Simulation summary

Calculations on A15 trichromium silicide with r2SCAN+D3 yield a formation energy from the elements of -0.21 eV atom⁻¹. Experiment gives it a formation enthalpy of -30 kcal/mol (298 K).